Simulation summary

| crystal | symmetry | functional | remark | result |
|---|---|---|---|---|
| MnKSe$_{2}$ | No. 119 | HISS | doubtful: it relaxed to a cell whose proportions differ from the given one's by over 8% | volume of the conventional unit cell 220.7 Å³; number of formula units Z 2 |
| NiAl$_{2}$ | No. 15 | GGA-PBE | - | volume of the conventional unit cell (Z = 4) 161.6 Å³ |
| brookite TiO$_{2}$ | No. 61 | r²SCANh | - | volume of the conventional unit cell (24 atoms) 254.9 Å³ |
| CuDyAs$_{2}$ | No. 129 | r²SCAN | - | volume of the conventional unit cell 149.9 Å³; number of formula units Z 2 |